Within DFT (r2SCAN), chalcopyrite CuAlSe2 (I-42d) is found to have a unit cell volume (16 atoms) of 345.8 Å³.
Ba1 Ga3 In1 Mg1 (P3m1) was studied in DFT (r2SCAN), where its unit-cell volume (6 atoms) equals 147.6 Å³ and its volume per atom equals 24.60 Å³.
Within DFT (r2SCAN), Ni1 Os1 Sb4 (P2/m) is found to have a cell volume V (6 atoms) of 129.9 Å³.
As8 Ni3 Zr4 (P-4m2) was studied in DFT (r2SCAN), where its conventional cell volume equals 255.8 Å³ and its number of atoms in the cell equals 15.